First-principles data

MnNi2Ga3 (space group P4/mmm) was studied in HSE (remark: not the ground state), where its volume of the conventional unit cell equals 78.16 Å³ and its number of atoms in the cell equals 6.
Within r²SCAN, AlGaIn2Sb4 (space group P3m1, no. 156) is found to have a unit cell volume of 257.1 Å³ and a number of formula units Z of 1.
Within r²SCAN, KSrSb2O6 (space group P4/mmm) is found to have a unit cell volume (Z = 1) of 135.2 Å³.
Within r2SCAN+SOC, SZr2 (space group P6_3/mmc, no. 194) is found to have a unit-cell volume (6 atoms) of 122.6 Å³ and a volume per atom of 20.44 Å³.
AuNb8Ni3 (space group C2/m, no. 12) was studied in r²SCAN, where its unit cell volume equals 383.0 Å³ and its number of atoms in the cell equals 24.
Within HSE06+D3, InSeBr (space group P3m1) is found to have a volume of the unit cell (3 atoms) of 86.78 Å³ and a volume per atom of 28.93 Å³.
Within GGA-PBEsol, NbSi8VW2 (space group P4/mmm, no. 123) is found to have a unit cell volume of 161.0 Å³ and a number of formula units Z of 1.
Within vdW-DF-cx, In2Li2S6Si (space group Cc, no. 9) is found to have a volume of the conventional unit cell of 954.4 Å³ and a number of formula units Z of 4.